Computed values

Crystal; Space group; Case; Method; Result
potassium lanthanum vanadium oxide (K3LaV2O8); No. 12; -; r²SCAN; heat of formation -2.78 eV atom⁻¹
ordered Hg0.5Mg0.25Zn0.25S; No. 156; periodic 1/1 multilayer; PET-OMat-S (machine-learned potential); "G_Hill 20.27 GPa; E_VRH 53.97 GPa; maximum phonon frequency at Γ (simulation cell) 352.5 cm^-1"
MgInPS; Pmn21; -; HSE06; magnetic moment 0.00 Bohr magnetons per atom
lanthanum lead telluride (LaPbTe2); No. 123; -; PBEsol; average volume per atom 33.5 Å³/atom
scandium gallium aluminum oxide (ScGaAl2O6); No. 146; -; SevenNet-0 (machine-learned potential); heat of formation -2.86 eV atom⁻¹
Zr2O3 (zirconium sesquioxide); No. 137; -; PBE; magnetic moment 0.00 Bohr magnetons per atom
EuRu2CP; No. 63; -; r²SCAN; "highest magnetic moment on any atom 6.51 Bohr magnetons; saturation magnetization 0.00 T; magnitude of the spin polarization at the Fermi level 0.0 %; lowest energy among non-FM spin configurations, referenced to FM -8 meV per magnetic atom"
CsCl-type HfOs; -; -; PBE; electronic DOS in a window of about ±0.2 eV centered on the Fermi energy 0.139 states/eV per atom
potassium aluminum silicide (KAlSi); No. 62; -; LAK; magnetic moment 0.00 Bohr magnetons per atom
PdF4 (palladium tetrafluoride); No. 92; -; r²SCAN; heat of formation -1.33 eV atom⁻¹
LaSnSbO6; P312; temperature: 300, carriers: electrons, doping: 19; r²SCAN; "AMSET electron mobility along the second-best axis at 300 K 40 cm²/(V s); ratio of POP to total scattering rate for electrons in the pristine crystal at T = 300 K 97 %; μn from AMSET at 300 K and 10¹⁹ electrons/cm³ 53 cm²/(V s); AMSET n-type conductivity at 300 K for n = 10¹⁹ cm⁻³ 85 S/cm; peak n-type ZT at 300 K with an assumed lattice thermal conductivity 0.08; deformation potential Ξ of the conduction band 6.1 eV"
VAl3O6; R3; -; revTPSS; maximum site-projected spin moment 1.838 Bohr magnetons